In$_{2}$Al$_{2}$PAsSb$_{2}$ (Fmm2, #42), +1% uniaxial strain along [100]
functional: r2SCAN+D3(BJ)
strain energy: 0.746 meV atom⁻¹
uniaxial stress σ (positive in tension): 0.860 GPa